{"formula": "LaIr5Si2", "sg": "Immm", "xc": "DFT (r2SCAN)", "electronic density of states at the Fermi level N(EF) [per eV per atom]": 0.66}